DFT results

| compound | symmetry | system | theory | energy relative to the FM-initialized state [meV per Cr atom] |
|---|---|---|---|---|
| monoclinic RbCrI3 | C2/m, monoclinic | nonmagnetic calculation | DFT (PBEsol) | 1299 |